First-principles data

Formula, Symmetry, Theory, Result
Mo₆TaTi, P4/mmm, DFT-PBE, cell volume V (8 atoms) 128.3 Å³
Al₃LaC₃, P6₃/mmc, DFT-r2SCAN, unit-cell volume (Z = 2) 188.2 Å³
MoCu₄SO₁₀, Cm, DFT-r2SCAN, unit cell volume 405.0 Å³; number of atoms in the cell 32
W₄LuY₃N₁₂, C2, DFT-r2SCAN, unit-cell volume (Z = 2) 599.4 Å³
La12Ni5Bi, Immm, DFT-r2SCAN, conventional cell volume (36 atoms) 1056 Å³
Hf₅GeN₈, R3̄m, DFT-PBEsol, cell volume V (hexagonal axes) 530.1 Å³; number of formula units Z 3
AlKCs₂Cl₆, Fm3̄m, WC, conventional cell volume 1178 Å³; number of formula units Z 4
HfSb, Pm-3m, DFT-PBE, volume of the conventional unit cell 44.56 Å³; number of formula units Z 1
Bi₂Y₂O, C2/m, r2SCAN+rVV10, volume of the unit cell 510.2 Å³; number of formula units Z 4; volume per atom 25.51 Å³
CuHfMg₁₄, Amm2, DFT-r2SCAN, cell volume V (Z = 2) 684.5 Å³; volume per atom 21.39 Å³
In3B2PAs4, Imm2, DFT-r2SCAN, cell volume V 427.6 Å³; number of formula units Z 2
EuY2O4, Fd-3m, r2SCAN+rVV10, conventional cell volume 913.4 Å³; number of atoms in the cell 56; volume per atom 16.31 Å³
MnTaSe3, P21/m, rVV10, unit cell volume 212.9 Å³; number of formula units Z 2
Al₁₀Zn₃Ca₃Te₂₀, P1, DFT-r2SCAN, conventional cell volume 1135 Å³; number of atoms in the cell 36
AuBe5-type Ni₅Zr, F4̄3m, rev-vdW-DF2, conventional cell volume 295.4 Å³; number of atoms in the cell 24
Sr₈Te₃SeH₈, C2/m, PET-OMat-S (machine-learned potential), unit-cell volume 890.8 Å³; number of formula units Z 2
Zn₃BeSSe₃, Cm, PET-OMat-S (machine-learned potential), unit cell volume 337.8 Å³; number of atoms in the cell 16
Nb₃Mn₃YGe₆, P6mm, MACE-MPA-0 (machine-learned potential), unit cell volume 224.6 Å³; number of atoms in the cell 13
cubic perovskite calcium hafnate, -, DFT-PBE, unit-cell volume 69.99 Å³; number of atoms in the cell 5; volume per atom 14.00 Å³
AlGa3Sb4, P-43m, DFT-PBEsol, unit cell volume 230.0 Å³; number of formula units Z 1
KBiF6, I4/m, PBE0, unit-cell volume (Z = 2) 403.2 Å³
rhombohedral bismuth ferrite, R3c, HSE06+D3, volume of the unit cell (hexagonal axes) 363.9 Å³; number of atoms in the cell 30
SnInTe₂, P4/mmm, SevenNet-0 (machine-learned potential), cell volume V 129.1 Å³; number of atoms in the cell 4
W, Im-3m, DFT-r2SCAN, unit cell volume 31.95 Å³; number of atoms in the cell 2; volume per atom 15.98 Å³